r2SCAN meta-GGA run on HoMoO4F [P21/c] finished: electron effective mass m_n* (density of states) = 6.3 m0, effective DOS N_c (T = 300 K) = 3.9e+20 cm^-3, energy separation to the next conduction band = 0.00 eV, hole effective mass = 3.4 m0, hole density-of-states effective mass = 4.4 m0, VB effective density of states at room temperature = 2.3e+20 cm^-3
r2SCAN+U run on Cu2FeIrO4 [P-3m1, No. 164] finished: electron effective mass m_n* (density of states) = 18 m0, effective DOS N_c (T = 300 K) = 2e+21 cm^-3, splitting between the lowest CB and the next like-spin CB = 0.00 eV, hole effective mass = 3.2 m0, hole density-of-states effective mass = 6.9 m0, VB effective density of states at room temperature = 4.6e+20 cm^-3
r2SCAN meta-GGA run on CaAuF6 [P-1, No. 2] finished: electron effective mass m_n* (density of states) = 14 m0, effective DOS N_c (T = 300 K) = 1.3e+21 cm^-3, splitting between the lowest CB and the next like-spin CB = 0.40 eV, hole effective mass = 2.6 m0, hole density-of-states effective mass = 11 m0, VB effective density of states at room temperature = 8.6e+20 cm^-3
r2SCAN+rVV10 run on Cs2ThBr4Cl2 [C2/m, No. 12] finished: electron effective mass m_n* (density of states) = 19 m0, effective DOS N_c (T = 300 K) = 2e+21 cm^-3, energy separation to the next conduction band = 0.09 eV, hole effective mass = 3.0 m0, hole density-of-states effective mass = 5.1 m0, VB effective density of states at room temperature = 2.9e+20 cm^-3
r2SCAN+rVV10 run on Li3PuCl8 [R-3m] finished: electron effective mass m_n* (density of states) = 21 m0, effective DOS N_c (T = 300 K) = 2.3e+21 cm^-3, splitting between the lowest CB and the next like-spin CB = 0.18 eV, hole effective mass = 7.2 m0, hole density-of-states effective mass = 21 m0, VB effective density of states at room temperature = 2.4e+21 cm^-3
r2SCAN meta-GGA run on Ca2CeThN4 [P2/m, No. 10] finished: electron effective mass m_n* (density of states) = 6.7 m0, effective DOS N_c (T = 300 K) = 4.4e+20 cm^-3, energy separation to the next conduction band = 0.19 eV, hole effective mass = 1.5 m0, hole density-of-states effective mass = 1.6 m0, VB effective density of states at room temperature = 5.2e+19 cm^-3
r2SCAN meta-GGA run on Ag2S [Cmcm, No. 63] finished: electron effective mass m_n* (density of states) = 0.52 m0, effective DOS N_c (T = 300 K) = 9.3e+18 cm^-3, energy separation to the next conduction band = 0.12 eV, hole effective mass = 0.62 m0, hole density-of-states effective mass = 3.2 m0, VB effective density of states at room temperature = 1.4e+20 cm^-3; vs measured: Ag2S (β): hole mass = 0.23 m_e
r2SCAN+rVV10 run on Na8As2Te [Immm, No. 71] finished: electron effective mass m_n* (density of states) = 0.13 m0, effective DOS N_c (T = 300 K) = 1.2e+18 cm^-3, energy separation to the next conduction band = 1.55 eV, hole effective mass = 0.81 m0, hole density-of-states effective mass = 1.6 m0, VB effective density of states at room temperature = 5.2e+19 cm^-3
r2SCAN+rVV10 run on Na2AuTeI6 [P1, No. 1] finished: electron effective mass m_n* (density of states) = 2.7 m0, effective DOS N_c (T = 300 K) = 1.1e+20 cm^-3, splitting between the lowest CB and the next like-spin CB = 1.10 eV, hole effective mass = 0.55 m0, hole density-of-states effective mass = 0.60 m0, VB effective density of states at room temperature = 1.2e+19 cm^-3
r2SCAN+rVV10 run on C22H18Cr2HgO10 [P-1, No. 2] finished: electron effective mass m_n* (density of states) = 9.0 m0, effective DOS N_c (T = 300 K) = 6.8e+20 cm^-3, energy separation to the next conduction band = 0.61 eV, hole effective mass = 41 m0, hole density-of-states effective mass = 17 m0, VB effective density of states at room temperature = 1.8e+21 cm^-3
r2SCAN+rVV10 run on C2H5N9O [P21/c, No. 14] finished: electron effective mass m_n* (density of states) = 10 m0, effective DOS N_c (T = 300 K) = 8.2e+20 cm^-3, energy separation to the next conduction band = 0.00 eV, hole effective mass = 7.0 m0, hole density-of-states effective mass = 6.1 m0, VB effective density of states at room temperature = 3.8e+20 cm^-3
r2SCAN+rVV10 run on Rb3BeCl5 [I4/mcm, No. 140] finished: electron effective mass m_n* (density of states) = 0.41 m0, effective DOS N_c (T = 300 K) = 6.5e+18 cm^-3, energy separation to the next conduction band = 1.43 eV, hole effective mass = 3.5 m0, hole density-of-states effective mass = 4.1 m0, VB effective density of states at room temperature = 2.1e+20 cm^-3
r2SCAN+U run on La3CoGa2O9 [P-3m1, No. 164] finished: electron effective mass m_n* (density of states) = 2.1 m0, effective DOS N_c (T = 300 K) = 7.8e+19 cm^-3, energy separation to the next conduction band = 0.77 eV, hole effective mass = 6.5 m0, hole density-of-states effective mass = 19 m0, VB effective density of states at room temperature = 2.1e+21 cm^-3
r2SCAN meta-GGA run on Ba3(BO3)P [P63/mmc, No. 194] finished: electron effective mass m_n* (density of states) = 1.8 m0, effective DOS N_c (T = 300 K) = 5.9e+19 cm^-3, energy separation to the next conduction band = 0.00 eV, hole effective mass = 0.80 m0, hole density-of-states effective mass = 4.1 m0, VB effective density of states at room temperature = 2.1e+20 cm^-3
r2SCAN meta-GGA run on SrMoO3(SeO3) [P-1, No. 2] finished: electron effective mass m_n* (density of states) = 7.5 m0, effective DOS N_c (T = 300 K) = 5.2e+20 cm^-3, energy separation to the next conduction band = 0.00 eV, hole effective mass = 12 m0, hole density-of-states effective mass = 9.3 m0, VB effective density of states at room temperature = 7.1e+20 cm^-3
r2SCAN+rVV10 run on KNa2AlP2 [Ibam, No. 72] finished: electron effective mass m_n* (density of states) = 0.30 m0, effective DOS N_c (T = 300 K) = 4.1e+18 cm^-3, energy separation to the next conduction band = 0.23 eV, hole effective mass = 1.2 m0, hole density-of-states effective mass = 1.4 m0, VB effective density of states at room temperature = 4e+19 cm^-3
r2SCAN meta-GGA run on TlIF4 [C2/c, No. 15] finished: electron effective mass m_n* (density of states) = 1.5 m0, effective DOS N_c (T = 300 K) = 4.7e+19 cm^-3, energy separation to the next conduction band = 0.10 eV, hole effective mass = 7.4 m0, hole density-of-states effective mass = 7.5 m0, VB effective density of states at room temperature = 5.1e+20 cm^-3
r2SCAN meta-GGA run on Ba2Zn2As2O [C2/m, No. 12] finished: electron effective mass m_n* (density of states) = 0.43 m0, effective DOS N_c (T = 300 K) = 7.2e+18 cm^-3, energy separation to the next conduction band = 1.07 eV, hole effective mass = 0.59 m0, hole density-of-states effective mass = 1.4 m0, VB effective density of states at room temperature = 4.4e+19 cm^-3
r2SCAN+U run on MgMnGe2O6 [C2/c, No. 15] finished: electron effective mass m_n* (density of states) = 0.37 m0, effective DOS N_c (T = 300 K) = 5.6e+18 cm^-3, splitting between the lowest CB and the next like-spin CB = 2.02 eV, hole effective mass = 12 m0, hole density-of-states effective mass = 12 m0, VB effective density of states at room temperature = 1e+21 cm^-3
r2SCAN meta-GGA run on Pd2US4 [I41/a, No. 88] finished: electron effective mass m_n* (density of states) = 18 m0, effective DOS N_c (T = 300 K) = 2e+21 cm^-3, splitting between the lowest CB and the next like-spin CB = 0.00 eV, energy of the opposite-spin conduction band minimum above the CBM = 0.02 eV, hole effective mass = 14 m0, hole density-of-states effective mass = 10 m0
r2SCAN+U run on Li2FeV(P2O7)2 [P1] finished: electron effective mass m_n* (density of states) = 19 m0, effective DOS N_c (T = 300 K) = 2.1e+21 cm^-3, splitting between the lowest CB and the next like-spin CB = 0.00 eV, energy of the opposite-spin conduction band minimum above the CBM = 1.63 eV, hole effective mass = 12 m0, hole density-of-states effective mass = 6.9 m0
r2SCAN+U run on Ag2NiPdF6 [P-1] finished: electron effective mass m_n* (density of states) = 6.1 m0, effective DOS N_c (T = 300 K) = 3.8e+20 cm^-3, splitting between the lowest CB and the next like-spin CB = 0.05 eV, energy of the opposite-spin conduction band minimum above the CBM = 0.07 eV, hole effective mass = 5.5 m0, hole density-of-states effective mass = 7.4 m0
r2SCAN+rVV10 run on Hg3AsSe4I [P63mc, No. 186] finished: electron effective mass m_n* (density of states) = 0.41 m0, effective DOS N_c (T = 300 K) = 6.6e+18 cm^-3, energy separation to the next conduction band = 0.37 eV, hole effective mass = 1.4 m0, hole density-of-states effective mass = 5.6 m0, VB effective density of states at room temperature = 3.3e+20 cm^-3
r2SCAN meta-GGA run on Li5IrO4 [C2/m, No. 12] finished: electron effective mass m_n* (density of states) = 4.4 m0, effective DOS N_c (T = 300 K) = 2.3e+20 cm^-3, splitting between the lowest CB and the next like-spin CB = 0.35 eV, hole effective mass = 5.0 m0, hole density-of-states effective mass = 4.6 m0, VB effective density of states at room temperature = 2.4e+20 cm^-3